Simulation summary

r2SCAN gives CoRh6Zn (#12) a nearest-neighbour Rh–Rh distance of 2.62 Å, a distance between the nearest cobalt and rhodium atoms of 2.65 Å and a distance between the nearest rhodium and zinc atoms of 2.66 Å.
r2SCAN gives HfCo4Ni (#216) a nearest-neighbour Co–Co distance of 2.35 Å, a distance between the nearest cobalt and nickel atoms of 2.77 Å and a distance between the nearest hafnium and cobalt atoms of 2.77 Å.
r2SCAN+U predicts that Na2TiV2O6 (#12) has a distance between the nearest titanium and oxygen atoms of 1.98 Å, a distance between the nearest vanadium and oxygen atoms of 1.99 Å and a distance between the nearest sodium and oxygen atoms of 2.39 Å.
r2SCAN gives Ti4ZnC2As (#187) a distance between the nearest titanium and carbon atoms of 2.12 Å, a distance between the nearest titanium and arsenic atoms of 2.63 Å and a distance between the nearest titanium and zinc atoms of 2.86 Å.
r2SCAN gives Pt2Ag4Au3 (#12) a distance between the nearest platinum and gold atoms of 2.82 Å, a nearest-neighbour Pt–Pt distance of 2.82 Å, a distance between the nearest platinum and silver atoms of 2.84 Å and a distance between the nearest silver and gold atoms of 2.86 Å.
r2SCAN predicts that TaNb2Ge (#82) has a distance between the nearest niobium and germanium atoms of 2.62 Å, a nearest-neighbour Nb–Nb distance of 2.63 Å and a distance between the nearest tantalum and germanium atoms of 2.65 Å.
r2SCAN+rVV10 gives Sn(PF6)F (#1) a distance between the nearest phosphorus and fluorine atoms of 1.59 Å and a distance between the nearest tin and fluorine atoms of 2.14 Å.
r2SCAN predicts that MgPd14Ga (#123) has a distance between the nearest palladium and gallium atoms of 2.72 Å, a nearest-neighbour Pd–Pd distance of 2.73 Å and a distance between the nearest magnesium and palladium atoms of 2.74 Å.
r2SCAN gives La2Cu7Ga3 (#10) a distance between the nearest copper and gallium atoms of 2.53 Å, a nearest-neighbour Cu–Cu distance of 2.54 Å and a distance between the nearest lanthanum and copper atoms of 2.98 Å.
r2SCAN+rVV10 gives Ti(IO3)4 (titanium(IV) iodate) (#2) a distance between the nearest iodine and oxygen atoms of 1.78 Å and a distance between the nearest titanium and oxygen atoms of 1.92 Å.
r2SCAN predicts that Y2PdZn3Al4 (#115) has a distance between the nearest zinc and aluminum atoms of 2.44 Å, a distance between the nearest palladium and aluminum atoms of 2.49 Å and a distance between the nearest yttrium and zinc atoms of 3.15 Å.
r2SCAN+rVV10 gives CsRbNaBP2 (C2/m) a distance between the nearest boron and phosphorus atoms of 1.77 Å, a distance between the nearest sodium and phosphorus atoms of 2.89 Å, a distance between the nearest cesium and boron atoms of 3.34 Å and a distance between the nearest rubidium and boron atoms of 3.35 Å.
r2SCAN+U+rVV10 gives Rb2CuICl3 (#41) a distance between the nearest copper and chlorine atoms of 2.26 Å, a distance between the nearest copper and iodine atoms of 2.75 Å and a distance between the nearest rubidium and chlorine atoms of 3.29 Å.
r2SCAN gives Ti5NbSn3 (P63/mcm) a distance between the nearest titanium and tin atoms of 2.74 Å, a nearest-neighbour Nb–Nb distance of 2.81 Å and a nearest-neighbour Ti–Ti distance of 2.81 Å.
r2SCAN gives Au7In2Ge2 (#12) a distance between the nearest gold and germanium atoms of 2.56 Å, a distance between the nearest gold and indium atoms of 2.78 Å and a nearest-neighbour Au–Au distance of 2.81 Å.
r2SCAN+U predicts that CoPa2SnO8 (#65) has a distance between the nearest cobalt and oxygen atoms of 2.03 Å, a distance between the nearest tin and oxygen atoms of 2.04 Å and a distance between the nearest protactinium and oxygen atoms of 2.12 Å.
r2SCAN gives CdBeS2 (P-4m2) a distance between the nearest beryllium and sulfur atoms of 2.16 Å and a distance between the nearest cadmium and sulfur atoms of 2.51 Å.
r2SCAN gives K2Al2Sb2O7 (#164) a distance between the nearest aluminum and oxygen atoms of 1.71 Å, a distance between the nearest antimony and oxygen atoms of 1.95 Å and a distance between the nearest potassium and oxygen atoms of 2.90 Å.
r2SCAN predicts that Sr3Au4Si4 (#71) has a nearest-neighbour Si–Si distance of 2.37 Å, a distance between the nearest gold and silicon atoms of 2.48 Å and a distance between the nearest strontium and gold atoms of 3.29 Å.
r2SCAN+rVV10 predicts that Fr2As2P (Fmmm) has a distance between the nearest arsenic and phosphorus atoms of 2.27 Å and a distance between the nearest francium and arsenic atoms of 3.73 Å.
r2SCAN+rVV10 gives CsYHgI6 (#5) a distance between the nearest mercury and iodine atoms of 2.74 Å, a distance between the nearest yttrium and iodine atoms of 2.96 Å and a distance between the nearest cesium and iodine atoms of 3.76 Å.
r2SCAN+rVV10 predicts that K3Pt2S4 (#63) has a distance between the nearest platinum and sulfur atoms of 2.32 Å and a distance between the nearest potassium and sulfur atoms of 3.16 Å.
r2SCAN+U predicts that UOCl2 (#55) has a distance between the nearest uranium and oxygen atoms of 2.17 Å, a distance between the nearest uranium and chlorine atoms of 2.76 Å and a distance between the nearest oxygen and chlorine atoms of 2.83 Å.
r2SCAN gives Sr4MgPd (#15) a distance between the nearest strontium and palladium atoms of 3.08 Å and a distance between the nearest strontium and magnesium atoms of 3.62 Å.
r2SCAN+U gives Ni4CoO8 (#12) a distance between the nearest nickel and oxygen atoms of 1.86 Å and a distance between the nearest cobalt and oxygen atoms of 1.88 Å.
r2SCAN+U predicts that GdCrO3 (Pnma) has a distance between the nearest chromium and oxygen atoms of 1.98 Å and a distance between the nearest gadolinium and oxygen atoms of 2.28 Å.
r2SCAN+U gives CsZnVP6O18 (#1) a distance between the nearest phosphorus and oxygen atoms of 1.48 Å, a distance between the nearest vanadium and oxygen atoms of 2.00 Å, a distance between the nearest zinc and oxygen atoms of 2.04 Å and a distance between the nearest cesium and oxygen atoms of 3.08 Å.
r2SCAN predicts that Ti4SnSe8 (R-3m) has a distance between the nearest titanium and selenium atoms of 2.57 Å and a distance between the nearest tin and selenium atoms of 2.89 Å.
r2SCAN gives Y2PtZn (#38) a distance between the nearest platinum and zinc atoms of 2.73 Å, a distance between the nearest yttrium and platinum atoms of 2.97 Å and a distance between the nearest yttrium and zinc atoms of 2.99 Å.
r2SCAN predicts that Li8NpSe6 (R-3) has a distance between the nearest lithium and selenium atoms of 2.52 Å and a distance between the nearest neptunium and selenium atoms of 2.83 Å.
r2SCAN+rVV10 predicts that C9H8ClCoN3O3 (Cc) has a distance between the nearest oxygen and hydrogen atoms of 0.98 Å, a distance between the nearest nitrogen and hydrogen atoms of 1.02 Å, a distance between the nearest carbon and hydrogen atoms of 1.08 Å, a distance between the nearest carbon and oxygen atoms of 1.25 Å, a nearest-neighbour N–N distance of 1.33 Å and a distance between the nearest carbon and nitrogen atoms of 1.34 Å.
r2SCAN gives Dy2RuB6 (#55) a nearest-neighbour B–B distance of 1.72 Å, a distance between the nearest ruthenium and boron atoms of 2.34 Å and a distance between the nearest dysprosium and boron atoms of 2.60 Å.